Calculated properties

InZn2F8 (space group P-1) by r2SCAN+rVV10 → elastic constant (C44) 19.3 GPa, elastic constant (C55) 24.3 GPa, elastic constant (C66) 13.4 GPa, elastic constant (C14) 1.5 GPa, elastic constant (C15) 7.8 GPa, elastic constant (C16) -0.9 GPa
SnSc2CdO6 (space group R3), +0.5% uniaxial deformation along [0001] by r2SCAN → lattice constant a 5.427 Å, lattice constant c 14.63 Å, density 5.566 g/cm³, mean distance to the nearest neighbour 2.075 Å, shortest distance from Sc to its first shell of neighbours 2.057 Å, longest distance from Sc to its first shell of neighbours 2.214 Å